DFT results

Compound  Space group  Method  Result
Ni2AgSn  Fm-3m  MACE-MPA-0 (machine-learned potential)  volume of the conventional unit cell 235.8 Å³; number of atoms in the cell 16
Cd2Sn4Se5Te  P3m1  LDA  unit cell volume 302.7 Å³; number of atoms in the cell 12
ordered Sc0.8Al0.2N  C2/m  SevenNet-0+D3(BJ) (machine-learned potential)  unit cell volume (20 atoms) 212.3 Å³
Th2Cd17  R-3m  r2SCAN  unit cell volume (hexagonal axes, Z = 3) 1273 Å³; volume per atom 22.33 Å³
LaMg6Cu6  Immm  r2SCAN  unit cell volume 444.1 Å³; number of formula units Z 2
ScZrC2  R-3m  r2SCAN  volume of the conventional unit cell (hexagonal axes) 155.5 Å³; number of atoms in the cell 12; volume per atom 12.96 Å³
Na3SeO4H  P-43m  LDA  volume of the conventional unit cell 121.2 Å³; number of formula units Z 1; volume per atom 13.46 Å³
Cd2Zn5Se7  R3m  r2SCAN  volume of the unit cell (hexagonal axes) 1025 Å³; number of atoms in the cell 42
AgVP2S6  P1  r2SCAN+rVV10  unit cell volume 203.4 Å³; number of atoms in the cell 10; volume per atom 20.34 Å³
Ta2NbCN2  Pm  MACE-MPA-0 (machine-learned potential)  volume of the conventional unit cell 70.08 Å³; number of atoms in the cell 6
Al3SbAs2  P3m1  PBEsol  unit cell volume (6 atoms) 149.9 Å³
PtTl  P6/mmm  r2SCAN  cell volume V 131.2 Å³; number of formula units Z 3; volume per atom 21.87 Å³
LiMgPd2Sb2  P-4m2  r2SCAN  unit cell volume 121.2 Å³; number of atoms in the cell 6
TaRuNiCo  Pmmm  PBEsol  volume of the unit cell (Z = 1) 50.55 Å³; volume per atom 12.64 Å³
PbSn4Se5  I4/mmm  r2SCAN  unit cell volume 553.8 Å³; number of atoms in the cell 20
ScB5N6  R32  PBE+D3(BJ)  volume of the conventional unit cell (hexagonal axes) 342.0 Å³; number of formula units Z 3
RbSbO2  C2/c  HSE06  cell volume V 349.3 Å³; number of formula units Z 4
Mo2Ni3Si Laves phase  -  r2SCAN  volume of the conventional unit cell (Z = 2) 144.4 Å³
Mg2ZnN2  Ibca  r2SCAN  volume of the conventional unit cell 951.2 Å³; number of formula units Z 16; volume per atom 11.89 Å³
wurtzite cadmium selenide  P6_3mc  r2SCAN+rVV10  unit cell volume (4 atoms) 113.7 Å³; volume per atom 28.43 Å³
MgCd5P2Cl6  P-3m1  r2SCAN+rVV10  cell volume (14 atoms) 348.3 Å³
BeIn7V7O28(SO4)  P1  r2SCANh  volume of the conventional unit cell 625.0 Å³; number of atoms in the cell 48
Ni3SnGe2  P6/mmm  LDA  conventional cell volume 85.14 Å³; number of formula units Z 1; volume per atom 14.19 Å³
NaCd2AlS4  I-42m  r2SCAN  cell volume V (16 atoms) 384.1 Å³; volume per atom 24.01 Å³